First-principles data

Q: What does r²SCAN give for KN<sub>5</sub> (Pnma)?
A: The volume is 15.3 A^3/atom.